BaC3F (P-3m1) was studied in DFT (r2SCAN), where its least plasma energy over polarisations equals 1.16 eV, its ratio of the second-greatest to the greatest of the three principal plasma energies equals 1, its share of sunlight that a flat surface absorbs equals 45 %, its transmittance of daylight through a film 200 nm thick equals 1 %, its plasmonic quality −ε1/ε2 at 555 nm equals 1.71 and its reflectance at 555 nm equals 53 %.
Within DFT (r2SCAN), Ca3YO4 (R-3m) is found to have a least plasma energy over polarisations of 0.50 eV, a ratio of the second-greatest to the greatest of the three principal plasma energies of 1, a share of sunlight that a flat surface absorbs of 49 %, a transmittance of daylight through a film 10 nm thick of 92 %, a plasmonic quality −ε1/ε2 at 633 nm of 2.31 and a reflectance at 633 nm of 71 %.
Within r2SCAN+rVV10, Zr4Al5C7 (P63/mmc) is found to have a least plasma energy over polarisations of 0.60 eV, a ratio of the second-greatest to the greatest of the three principal plasma energies of 1, a share of sunlight that a flat surface absorbs of 57 %, a transmittance of daylight through a film 10 nm thick of 41 %, a plasmonic quality −ε1/ε2 at 633 nm of 0.00 and a reflectance at 633 nm of 32 %.
Within DFT (PBEsol), V4W3Al (Pmmm) (wavelength: 633, thickness: 10) is found to have a least plasma energy over polarisations of 3.08 eV, a ratio of the second-greatest to the greatest of the three principal plasma energies of 0.77, a reflectance at 633 nm of 62 %, a plasmonic quality −ε1/ε2 at 633 nm of 0.17, a lightness L* of 81 and a redness a* of 1.
Within DFT (r2SCAN), Na4Bi3 (I4/mmm) is found to have a least plasma energy over polarisations of 1.30 eV, a ratio of the second-greatest to the greatest of the three principal plasma energies of 1, a share of sunlight that a flat surface absorbs of 25 %, a plasmonic quality −ε1/ε2 at 633 nm of 2.83 and a reflectance at 633 nm of 74 %.